First-principles data

Task: estimate the DFT-r2SCAN result for TiMn2Co5 (I4/mmm).
Answer: average Bader charge of Ti 1.36 e, average Bader charge of Mn 0.44 e and average Bader charge of Co -0.45 e

Q: What does DFT-r2SCAN give for tetragonal ScPd14In (No. 123)?
A: The average Bader charge of Sc is 1.67 e, the average Bader charge of Pd is -0.18 e and the average Bader charge of In is 0.88 e.

Task: estimate the r2SCAN+rVV10 result for monoclinic AuBr2Cl (No. 14).
Answer: average Bader charge of Au 0.64 e, average Bader charge of Br -0.14 e and average Bader charge of Cl -0.36 e

Task: estimate the DFT-r2SCAN result for orthorhombic Pb8O3(B2O5)(BO3)2 (No. 41).
Answer: average Bader charge of Pb 1.35 e, average Bader charge of B 2.39 e and average Bader charge of O -1.45 e